Within GGA-PBEsol, the gallium aluminum phosphide Ga2Al5P7 (R3m) is found to have a calculated E_g of 1.30 eV.
Electrons in the conduction band of copper gallium aluminum selenide Cu3GaAl2Se6 (C2) was studied in HSE06 + SOC, where its maximum power factor per unit relaxation time (PF/τ) at 300 K equals 1.6 ×10¹⁰ W/(m K² s), its maximum power factor per unit relaxation time (PF/τ) at 600 K equals 4.2 ×10¹⁰ W/(m K² s) and its maximum power factor per unit relaxation time (PF/τ) at 900 K equals 7.3 ×10¹⁰ W/(m K² s).
Within GGA-PBEsol, LaHfSbO6 (P312) is found to have a V/N of 14.3 A^3/atom.
Within r²SCAN, double perovskite Ba2TmRuO6 is found to have a Pugh's ratio B/G of 1.69, a compressional wave velocity of 6.10 km/s, a sound velocity v_T (shear mode) of 3.51 km/s, an average sound velocity of 3.89 km/s, a θ_D of 478 K and a theoretical minimum κ_L of 1.2 W/m-K.
the tungsten manganese boride WMn2B (Cmcm) was studied in r²SCAN, where its DOS(E_F) (with SOC) equals 0.47 per eV per atom and its SOC-corrected cohesive energy equals 5.26 eV/atom.
Within r²SCAN, the In-Ga-Sn compound InGa2Sn2 (P4/mbm) is found to have a bare plasma frequency ω_pl of 7.61 eV, a Fermi-surface rms average of v_F of 10.4 ×10⁵ m/s, a resistivity–mean free path product (ρλ) of 9.49 ×10⁻¹⁶ Ω m², a minimum unscreened plasma frequency of 6.67 eV, a largest principal value of ω_p of 9.20 eV and a product of resistivity and electron mean free path along the most favourable axis of 7.06 ×10⁻¹⁶ Ω m².
Within GGA-PBEsol, the lutetium palladium boride Lu2Pd5B4 (Fmmm) (remark: without LO-TO splitting) is found to have a highest optical phonon frequency at Γ of 764 cm-1.
omeiite (OsAs2) was studied in HSE06 + SOC, where its intrinsic S_aa(600 K) equals -180 μV/K, its intrinsic S_aa(900 K) equals -149 μV/K, its intrinsic Seebeck coefficient along the b axis at 600 K equals -164 μV/K, its intrinsic Seebeck coefficient along the b axis at 900 K equals -160 μV/K, its undoped c-axis Seebeck coefficient at 600 K equals -404 μV/K and its undoped c-axis Seebeck coefficient at 900 K equals -355 μV/K.
the vanadium fluoride VF5 (Pnma) was studied in r2SCAN and r2SCAN+rVV10, where its ε_∞ equals 2.58, its ε_ion equals 9.01, its index of refraction (n) equals 1.61, its refractive index anisotropy (Δn) equals 0.077, its normal-incidence reflectance below the band gap equals 0.054 and its high-frequency polarizability α_∞ equals 6.40 Å³ per formula unit.
Within HSE06, YAlCO (P6_3mc) is found to have a Debye temperature from elastic wave velocities of 688.3 K.
the Ti-Nb-V-Mo compound TiNbVMo (F-43m) was studied in r2SCAN + SOC, where its magnetic anisotropy energy density equals 0.052 MJ/m³ and its magnetocrystalline anisotropy energy equals 0.021 meV per magnetic atom.
Ca4Th3PuN8 (R-3m) was studied in r²SCAN, where its ΔH_f equals -1.57 eV/atom.
Sr2Co2GeSi (P4mm) (at the lattice parameters of Sr2Rh2GeSi) was studied in vdW-DF2, where its reflectance R at λ = 589 nm equals 35.59 %, its real refractive index (589 nm) equals 2.395, its extinction coefficient k at 589 nm equals 1.829, its real refractive index (193 nm) equals 1.349 and its extinction coefficient k at 193 nm equals 1.755.
Within r²SCAN, the magnesium zinc sulfide MgZn3S4 (P-43m) is found to have an electron DOS effective mass of 0.22 m_0, a CB effective density of states at 300 K of 2.5e+18 cm^-3, a CB1–CB2 separation of 0.84 eV, an effective hole mass of 0.92 m_0, a m*_DOS,h of 2.7 m_0 and a VB effective density of states at 300 K of 1.1e+20 cm^-3.
Ge11Sb28Te30Se31 glass was studied in r²SCAN (remark: a learned potential made the glass), where its low-frequency dielectric constant equals 26.001.
Within r2SCAN+rVV10 with HSE06 band edges, P6322 Ni3N(0001) on R-3m SrNiF6(11-20) (remark: this method failed a lab check: a barrier's change between two metals on one substrate) is found to have an electron barrier height of 0.49 eV and a hole barrier height of 3.34 eV.
Within optPBE-vdW, the Ca-Pt-Li compound CaPtLi2 (P4/mmm) is found to have a minimum optical phonon frequency ω_min at the Γ point (imaginary modes negative) of -35.69 cm-1.
Within RPBE, a (211) slab of antiperovskite Sr3PbO (remark: on (211), C next to Pb and Sr, O to Sr) is found to have a RPBE activation energy for CO* dissociation of 1.57 eV, an activation barrier E_a for dissociating gaseous CO on the surface, calculated with the RPBE functional of 1.04 eV, a DFT-RPBE energy of side-by-side CO dissociation products of -0.47 eV and a CO dissociation TS energy (RPBE) of 1.044 eV.
Within r2SCAN+rVV10, MgHgSe2 (Pmn21) (at 300 K) is found to have a heat-carrier mean free path (median) of 7.1 nm, a median group velocity of heat-carrying phonons of 1.5 km/s and a median heat-carrier lifetime of 4.1 ps.
monoclinic Pd7Se2(10-1)/CdSb-type ZnAs(100) was studied in r2SCAN+rVV10 (remark: this method failed a lab check: work of separation), where its separation work equals 1.89 J/m^2.
Sr4Ti5Si4O22 (C2/m) was studied in r²SCAN, where its dω_max/dP equals 8.3 cm-1/GPa, its Gruneisen parameter of the highest phonon mode equals 1.04, its minimum Grüneisen coefficient of vibrational modes with wavenumbers of at least 50 cm-1 equals -1.2 and its K_0 equals 139 GPa.
Br_Te in TaSiTe (P4/nmm) (1 of 8 replaced) was studied in N12, where its density of states N(E) averaged over approximately E_F ± 0.4 eV equals 0.483 states/eV per atom.
Within r²SCAN, a (110) slab of tantalum germanide Ta5Ge3 (I4/mcm) (top layer a half layer of Ge, then 2 Ta) is found to have a vacuum work function of 4.64 eV.
A (20-1) slab of Ca-Ag-Au compound Ca2Ag3Au (Cm) (top layer CaAg, then Ag) was studied in r²SCAN, where its vacuum work function equals 3.08 eV.
the Sc-Nb-Pd compound Sc2NbPd9 (P4/mmm) was studied in r²SCAN, where its shear elastic modulus equals 84.4 GPa, its tensile modulus equals 218 GPa, its ν equals 0.29, its ρ equals 10.2 g/cc, its B equals 176 GPa and its universal elastic anisotropy index equals 0.32.
aragonite-type SrCO3 was studied in r²SCAN, where its average vibrational frequency of the strontium atoms equals 136 cm-1, its average vibrational frequency of the carbon atoms equals 1011 cm-1 and its average vibrational frequency of the oxygen atoms equals 492 cm-1.
Within r2SCAN+U, BaCu(SO4)2 (P-1) is found to have a largest sphere-integrated spin magnetic moment of 0.78 μ_B.
Ag4SiTe5 (I4) was studied in r2SCAN+rVV10, where its reflectivity for light of wavelength 450 nm equals 34 %, its reflectivity for light of wavelength 550 nm equals 34 %, its reflectivity for light of wavelength 633 nm equals 37 % and its reflectivity for light of wavelength 650 nm equals 38 %.
Ag4Mn3O8 (R32) was studied in r2SCAN+U, where its Mn–O nearest-neighbor distance equals 1.87 Å and its Ag–O nearest-neighbor distance equals 2.19 Å.
Within HSE06, Cu2ZnSiSe4 (Pmn21) is found to have a V/N of 21.5 A^3/atom.
the thallium silver telluride TlAgTe (Pnma) was studied in r2SCAN+rVV10, where its mean Tl on-site force constant equals 22 N/m, its mean Ag on-site force constant equals 39 N/m and its mean Te on-site force constant equals 71 N/m.
Within r²SCAN, alpha-Zr(SO4)2 (T/K = 300) is found to have a single-grain lattice thermal conductivity κ_l (a axis, 100 nm grain) of 1.2 W/m-K.